Calculated properties

Calculations on cubic perovskite CsPbCl₃ with r²SCAN yield a unit cell volume of 182.6 Å³ and a number of formula units Z of 1.
Calculations on NiSbO₄ [I4₁md, no. 109] with CHGNet 0.3.0 (machine-learned potential) yield a conventional cell volume of 266.6 Å³ and a number of formula units Z of 4.
Calculations on B1 AgBr with AM05 yield a unit cell volume (Z = 4) of 185.8 Å³.
Calculations on CuAl2-type Ta₂Ni with r²SCAN yield a volume of the unit cell of 185.4 Å³ and a number of atoms in the cell of 12.
With OFR2, we obtain for YbPt₃ [Pm3̄m, no. 221] a unit cell volume of 64.06 Å³ and a number of formula units Z of 1.
With HSE06, we obtain for Ti₃ZnC₂ MAX phase a unit-cell volume (12 atoms) of 150.1 Å³.
Calculations on AlSi3 [P63/mmc] with r²SCAN yield a unit cell volume of 343.8 Å³ and a number of formula units Z of 4.
With PET-OMat-S (machine-learned potential), we obtain for CuHg₂GaTeS₃ [P1, no. 1] a unit cell volume of 198.9 Å³ and a number of atoms in the cell of 8.
Calculations on Na2H6SeSO10 [P1] with MACE-MPA-0 (machine-learned potential) yield a unit-cell volume (20 atoms) of 239.6 Å³ and a volume per atom of 11.98 Å³.
With r²SCAN, we obtain for Ti3IrO [Pnma] a unit cell volume of 270.0 Å³ and a number of atoms in the cell of 20.
With LDA, we obtain for CrMn₂Ni [Fm3̄m, no. 225] (remark: doubtful) a unit cell volume (Z = 4) of 170.2 Å³ and a volume per atom of 10.64 Å³.
Calculations on La₁₂Ga₃Al [P4/mmm, no. 123] with r²SCAN yield a unit cell volume of 484.0 Å³ and a number of formula units Z of 1.